According to r2SCAN+rVV10, F-43m ZnS(110) on R-3m Bi2Te3(0001) has an interfacial work of separation of 0.261 J m⁻², a shortest interatomic distance across the interface of 3.21 angstrom and an interface dipole of 0.349 eV.

At the r2SCAN+rVV10 level, platinum(111) on strontium oxide (001) (remark: this method failed a lab check: a work of adhesion's change between two substrates) shows an interfacial work of separation of 1.18 J m⁻², a work of adhesion (capped at twice the metal surface energy) of 1.18 J m⁻² and a contact angle of 116 °.

At the r2SCAN+rVV10 level, the potassium hexachloropalladate(IV) (111)/BaCu2O2(100) interface shows an interfacial work of separation of 0.861 J m⁻², a shortest interatomic distance across the interface of 2.17 angstrom and an interface dipole of 2.26 eV.

According to r2SCAN+rVV10, the aluminum arsenide (110)/lead zirconate (001) interface has an interfacial work of separation of 1.20 J m⁻², a shortest interatomic distance across the interface of 1.77 angstrom and an interface dipole of 2.42 eV.